{"compound": "AgCo2O4", "space_group": "P2/c", "method": "r2SCAN+U", "largest atomic moment [μB]": 1.07, "magnetisation [T]": 0.00, "lead of parallel spins over the best other order [meV per magnetic atom]": -11}